Calculated properties

| crystal | symmetry | functional | result |
|---|---|---|---|
| trirutile cobalt(II) antimonate | - | r2SCAN+U | unit-cell volume (18 atoms) 203.6 Å³ |
| AgGa2Ge2As5 | C2 | r2SCAN | unit-cell volume (Z = 2) 467.6 Å³ |
| Li2PtSb | F-43m | r2SCAN | unit-cell volume (Z = 4) 251.2 Å³; volume per atom 15.70 Å³ |
| NaMgAs | R-3m | r2SCAN | unit-cell volume (hexagonal axes) 415.8 Å³; number of formula units Z 6; volume per atom 23.10 Å³ |